Compound	Symmetry	Method	Bandgap E_g (QSGW + vertex) [eV]	Minimum vertical gap E_g,dir at the vertex-corrected QSGW level [eV]
HgNa2O2	I4/mmm, No. 139	QSGW with the vertex	4.55	4.62